{"formula": "Ba2DySbO6", "sg": "Fm-3m", "xc": "DFT (r2SCAN)", "remark": "4f moments left out", "total spin moment [μB/formula unit]": 0.00}
{"formula": "Ruddlesden–Popper Sr3Ti2O7", "sg": "I4/mmm", "xc": "DFT (r2SCAN)", "total spin moment [μB per formula unit]": 0.00}
{"formula": "Rb2K(TeO3)F", "sg": "Cm", "xc": "DFT (r2SCAN)", "total spin moment [μB/formula unit]": 0.00}
{"formula": "CdHg2Mn2O5", "sg": "R3m", "xc": "r2SCAN+rVV10", "remark": "another spin order may be lower", "magnetic moment per formula unit [μB]": 9.54}
{"formula": "CrTi2SiC4", "sg": "P3m1", "xc": "SCAN", "remark": "another spin order may be lower", "net magnetic moment [μB/formula unit]": 2.0}
{"formula": "SrCuPuS4", "sg": "P21/m", "xc": "DFT (r2SCAN)", "total spin moment [μB/formula unit]": 4.2}
{"formula": "Cs2HfZrTe6", "sg": "Fm-3m", "xc": "DFT (r2SCAN)", "total spin moment [μB/formula unit]": 0.00}
{"formula": "Ni3Au", "sg": "Fm-3m", "xc": "r2SCAN+rVV10", "remark": "another spin order may be lower", "net moment [μB/formula unit]": 1.88}
{"formula": "NbOCl3·H2O", "sg": "P1", "xc": "DFT (r2SCAN)", "total spin moment per formula unit [μB]": 0.00}
{"formula": "CsCl-type SrCd", "xc": "DFT (r2SCAN)", "total spin moment [μB/formula unit]": 0.00}
{"formula": "Pt-In compound PtIn", "sg": "Immm", "xc": "DFT (r2SCAN)", "total magnetic moment per formula unit [μB]": 0.00}
{"formula": "nickel rhodium oxide (NiRh3O8)", "sg": "Pmmm", "xc": "DFT (r2SCAN)", "total magnetization per formula unit [Bohr magnetons]": 0.00}